DFT-PBEsol run on Pb3Cd3SSe5 [P3m1, trigonal] finished: volume of the conventional unit cell (12 atoms) = 385.6 Å³, volume per atom = 32.13 Å³
DFT (r2SCAN) run on wurtzite cadmium monoxide [P63mc, hexagonal] finished: volume of the conventional unit cell = 65.00 Å³, number of atoms in the cell = 4